Ba2OTe (space group P4/nmm) by r2SCAN+rVV10 → conventional cell volume (Z = 2) 253.6 Å³
GeSi5C5Sn (space group Cm) by MACE-MPA-0 (machine-learned potential) → conventional cell volume 312.7 Å³, number of formula units Z 2
InScN2 (space group C2/m) by revPBE → conventional cell volume 200.3 Å³, number of formula units Z 4
hexagonal Ca6NiSb2 (space group P-62m, hexagonal) by SevenNet-l3i5 (machine-learned potential) → conventional cell volume 274.5 Å³, number of formula units Z 1
triclinic C18H15BrO3 (space group P-1, triclinic) by r2SCAN+rVV10 → conventional cell volume (74 atoms) 710.4 Å³, volume per atom 9.600 Å³
monoclinic Cu3SnSb (space group P2_1/m, monoclinic) by r2SCAN → conventional cell volume 169.9 Å³, number of atoms in the cell 10
monoclinic Cd2Cl5(CN) (space group Cm, monoclinic) by r2SCAN+rVV10 → conventional cell volume (18 atoms) 500.9 Å³, volume per atom 27.83 Å³
tetragonal ordered Sr0.5Ca0.5ZrO3 (space group P4/mmm, tetragonal) by SevenNet-l3i5+D3(BJ) (machine-learned potential) → conventional cell volume (10 atoms) 143.7 Å³
Sr5(PO4)3Cl (space group P63/m) by r2SCAN → conventional cell volume 609.8 Å³, number of formula units Z 2
tetragonal LuHfAs2 (space group P-4m2, tetragonal) by r2SCAN → conventional cell volume 114.9 Å³, number of atoms in the cell 4
hexagonal DyPtIn (space group P-62m, hexagonal) by r2SCAN → conventional cell volume 193.4 Å³, number of atoms in the cell 9
tetragonal PrCo2Ga6 (space group P4/mmm, tetragonal) by r2SCAN → conventional cell volume 144.8 Å³, number of atoms in the cell 9
tetragonal Cu2Ga2Si3P4S4 (space group P-4, tetragonal) by HSE06 → conventional cell volume (Z = 1) 286.4 Å³, volume per atom 19.09 Å³
Ge2SnSSe5 (space group Cm) by SCAN+rVV10 → conventional cell volume 429.1 Å³, number of formula units Z 2
monoclinic Ca5MgTe5S (space group Cm, monoclinic) by SevenNet-l3i5 (machine-learned potential) → conventional cell volume (Z = 2) 726.3 Å³
orthorhombic TaRhGe (space group Pnma, orthorhombic) by r2SCAN → conventional cell volume (12 atoms) 182.8 Å³
tetragonal LiCu5V2S8 (space group P-42m, tetragonal) by HSE06 → conventional cell volume 338.9 Å³, number of atoms in the cell 16
dolomite-type SrSn(BO3)2 by r2SCANh → conventional cell volume (hexagonal axes, 30 atoms) 355.2 Å³, volume per atom 11.84 Å³
monoclinic C2H8FN4O4P (space group Cc, monoclinic) by r2SCAN+D3(BJ)-ATM → conventional cell volume (80 atoms) 732.5 Å³
trigonal LiAlS2 (space group P3m1, trigonal) by r2SCAN → conventional cell volume 79.12 Å³, number of atoms in the cell 4, volume per atom 19.78 Å³
monoclinic BiV3O9 (space group C2/m, monoclinic) by r2SCAN → conventional cell volume 666.6 Å³, number of formula units Z 4, volume per atom 12.82 Å³
ZrNbP (space group Pnma) by PET-MAD-S 1.6 (machine-learned potential) → conventional cell volume 205.8 Å³, number of atoms in the cell 12, volume per atom 17.15 Å³
SrAg3Si2 (space group P6/mmm) by vdW-DF2 → conventional cell volume 138.4 Å³, number of atoms in the cell 6
cubic AgAl7 (space group Fm-3m, cubic) by MACE-MPA-0 (machine-learned potential) → conventional cell volume 531.0 Å³, number of atoms in the cell 32, volume per atom 16.59 Å³